Simulation summary

CrCaP₂O₇ (P2₁/c) / r2SCAN+U / volume of the conventional unit cell 528.4 Å³ / number of atoms in the cell 44
Y3ScRh4 (Im-3m) / PET-OMat-S (machine-learned potential) / conventional cell volume 310.3 Å³ / number of atoms in the cell 16 / volume per atom 19.40 Å³
Ba2SnSTe2Se (Immm) / DFT (PBEsol) / unit cell volume 456.6 Å³ / number of atoms in the cell 14 / volume per atom 32.61 Å³
Lu₅Cu₄Al intermetallic (P4/mmm) / r2SCAN+SOC / volume of the conventional unit cell 194.8 Å³ / number of formula units Z 1